DFT results

With PBE0, we obtain for a La-site vacancy neighboring a Hf substitutional on La in A-La2O3 (remark: Hf_La–v_La(-4) may not be converged) a binding energy of the complex ((Hf_La-V_La)′′′′ formed from Hf_La′ + V_La′′′, positive means attraction) of 0.19 eV.
With PBE0, we obtain for Si on Hf's site next to interstitial O in HfO2 (Pca21) (remark: the host may rearrange around O_i(+2)) a binding energy of the complex ((Si_Hf-O_i)•• formed from Si_Hf× + O_i••, positive means attraction) of 1.39 eV.
Calculations on interstitial Li neighboring a Mg substitutional on Zn in ZnO with r2SCAN yield a binding energy of the complex ((Mg_Zn-Li_i)• formed from Mg_Zn× + Li_i•, positive means attraction) of 0.02 eV.
Calculations on a Be-site vacancy neighboring a Li substitutional on Be in wurtzite BeO with r2SCAN (remark: Li_Be–v_Be(+1) can rearrange into a lower defect; Li_Be–v_Be can rearrange into a lower defect) yield a binding energy of the complex ((Li_Be-V_Be)• formed from Li_Be× + V_Be•, positive means attraction) of 0.18 eV.
Calculations on Ta on Hf's site next to interstitial H in HfZrO4 (Pc) (an ordered alloy) with r2SCAN (remark: some electrons of Ta_Hf–H_i(-3) may be the host's own) yield a binding energy of the complex ((Ta_Hf-H_i)′′′ formed from Ta_Hf′′ + H_i′, positive means attraction) of 0.48 eV.
With HSE06, we obtain for Mg on Ti's site next to Nb on Ti's site in anatase TiO2 (I41/amd) (remark: the host may rearrange around Mg_Ti–Nb_Ti(+2); the host may rearrange around Mg_Ti(+1)) a binding energy of the complex ((Mg_Ti-Nb_Ti)•• formed from Mg_Ti• + Nb_Ti•, positive means attraction) of 0.00 eV.
Calculations on a Zr substitutional on Al neighboring a Si substitutional on Al in corundum (Al2O3) with PBE0 yield a binding energy of the complex ((Si_Al-Zr_Al)•• formed from Si_Al• + Zr_Al•, positive means attraction) of -0.35 eV, a binding energy of the complex ((Si_Al-Zr_Al)× formed from Si_Al• + Zr_Al′, positive means attraction) of 2.37 eV and a binding energy of the complex ((Si_Al-Zr_Al)′′ formed from Si_Al′ + Zr_Al′, positive means attraction) of 1.70 eV.
Calculations on a lattice vacancy neighboring Ge on a lattice site in cubic diamond (C) with HSE06 yield a binding energy of the complex (Fermi energy at the valence band edge, positive means attraction) of 5.23 eV, a binding energy of the complex (Fermi energy at mid-gap, positive means attraction) of 6.18 eV, a binding energy of the complex (Fermi energy at the conduction band edge, positive means attraction) of 8.21 eV and a binding energy of the complex (neutral pair from neutral constituents, positive means attraction) of 5.86 eV.